Calculated properties

- trigonal HgFePuO$_{6}$ in No. 163: r2SCAN+U shifted to the HSE06 gap calculated absorption edge offset above E$_{g}$ 0.19 eV, absorption threshold for vertical transitions at α = 10 μm⁻¹ 2.53 eV, direct optical absorption coefficient α at λ = 589 nm 0.062 per μm, ideal solar cell efficiency for a 0.5 μm thick absorber with direct absorption only 17.2 %
- hexagonal ScRh$_{2}$In in No. 194: r2SCAN ρ$_{calc}$ 8.51 g/cm3, formation energy with respect to competing phases 294 meV per atom, cohesive energy 4.96 eV per atom, DOS(E$_{F}$) 0.72 per eV per atom
- C36H30I2P2Pd in P-1: r2SCAN+rVV10 average net Bader charge per Pd atom 0.08 e, average net Bader charge per C atom -0.14 e, average net Bader charge per P atom 1.91 e, average net Bader charge per H atom 0.06 e, average net Bader charge per I atom -0.35 e
- cubic WAl$_{12}$ in No. 204: r2SCAN Fermi-level DOS including spin-orbit effects 0.27 per eV per atom, atomisation energy per atom including spin-orbit effects 3.96 eV per atom
- tetragonal Ti$_{2}$MnGa in No. 123: r2SCAN interband imaginary permittivity ε″ at 3 eV 28, interband imaginary permittivity ε″ at 5 eV 9.2
- C15 LaRh2 in Fd-3m: r2SCAN magnetic moment 0.00 μB/atom
- triclinic C$_{9}$H$_{10}$N$_{4}$O$_{3}$ in No. 2: r2SCAN+rVV10 elastic stiffness C44 4.5 GPa, elastic stiffness C55 10.3 GPa, elastic stiffness C66 7.6 GPa, elastic stiffness C14 1.6 GPa, elastic stiffness C15 -3.0 GPa, elastic stiffness C16 -1.5 GPa
- tetragonal CoNi$_{5}$Zn$_{4}$ in No. 123: r2SCAN V$_{zz}$ at the Co nucleus 3.95 ×10²¹ V/m², cobalt electric field gradient (EFG) asymmetry parameter 0.00, magnitude of the Co quadrupole coupling constant 40.1 MHz, max. NQR freq. (Co) 8.59 MHz
- tetragonal MnFeGa(110) slab in No. 107, MnFeGa-terminated, with MnFeGa beneath: r2SCAN outward relaxation of surface Mn atoms relative to the slab center 0.09 angstrom, outward relaxation of surface Fe atoms relative to the slab center -0.22 angstrom, outward relaxation of surface Ga atoms relative to the slab center 0.30 angstrom
- tetragonal Ca$_{4}$SnS$_{5}$ in No. 139: r2SCAN average net Bader charge per Ca atom 1.52 e, average net Bader charge per Sn atom 1.05 e, average net Bader charge per S atom -1.43 e
- monoclinic Zr$_{3}$NiPd$_{3}$As$_{4}$ in No. 6: r2SCAN D(E$_{F}$) 0.12 per eV per atom
- cubic ZrO2 in Fm-3m: BEEF-vdW TO phonon wavenumber at the Brillouin zone centre 211 cm⁻¹; vs experiment: zone-centre TO phonon 354 cm⁻¹ (fluorite)
- tetragonal AgHg$_{2}$GaSe$_{4}$ in No. 121, neutral silver-site vacancy (V$_{Ag}$): r2SCAN+rVV10 net magnetic moment of the vacancy supercell relative to the pristine supercell 0.00 μB
- Sr11In7 in Fm-3m: r2SCAN elastic stiffness C11 45.8 GPa, elastic stiffness C12 15.6 GPa, elastic stiffness C44 17.8 GPa
- monoclinic Cs$_{3}$HoY$_{2}$S$_{6}$ in No. 12: r2SCAN+rVV10 volume 28.5 Å³ per atom
- cubic Co$_{2}$NiAl in No. 225, +0.8% uniaxial strain along [111]: MEAM (force field) volume 11.3 Å³ per atom